[r2SCAN] Mo2C (P-3m1): CIELAB lightness = 80, a* (CIELAB colour) = 3, CIE b* = 5, metric chroma C*ab = 6
[r2SCAN] LaNi (Pnma): imaginary part of the interband dielectric function at 0.5 eV = 70, imaginary part of the interband dielectric function at 0.75 eV = 42, imaginary part of the interband dielectric function at 1 eV = 32, imaginary part of the interband dielectric function at 1.25 eV = 31, imaginary part of the interband dielectric function at 1.5 eV = 31, imaginary part of the interband dielectric function at 2 eV = 25
[MACE-MPA-0 (machine-learned potential)] LaCuGe2Si (I4mm): wavenumber of the lowest-lying optical phonon at the Brillouin zone centre (negative if imaginary) = 81.59 cm-1
[r2SCAN] MgRuSn4 (I4/mcm): pressure coefficient of the highest-frequency mode = 6.1 cm-1/GPa, mode Grüneisen parameter of the highest-frequency phonon = 1.81, lowest Grüneisen parameter among modes from 50 cm-1 upward = 1.1, B0 = 84 GPa
[r2SCAN] VRu2Zn (P4/mmm), at 8 GPa: average volume per atom = 12.9 Å^3/atom
[r2SCAN] Y4Pt5Zn (C2/m): avg. Bader vol. (Y) = 14.7 Å3, avg. Bader vol. (Pt) = 26.3 Å3, avg. Bader vol. (Zn) = 13.8 Å3
[r2SCAN+U] Rb2LiFeCl6 (Fm-3m): NN Fe–Cl separation = 2.40 Å, NN Li–Cl separation = 2.58 Å, NN Rb–Cl separation = 3.52 Å
[HSE06] Cu2SnSe2Te (Imm2) (remark: doubtful): calculated minimum direct band gap = 0.532 eV
[r2SCAN] Hf2B3 (Cmcm): ρλ figure of merit along the worst transport axis = 22.6 ×10⁻¹⁶ Ω m²
[PBE0] NaLiHSiB3O8 (P21/c): calculated minimum vertical gap between the valence and conduction bands = 7.89 eV
[PBEsol] Sr2UCdO6 (Fm-3m) (remark: without LO-TO splitting): highest phonon wavenumber at q = 0 (without LO–TO splitting) = 792 cm-1
[HSE06] AlB3PAs3 (Pm): wavenumber of the lowest-lying optical phonon at the Brillouin zone centre (negative if imaginary) = 64.91 cm-1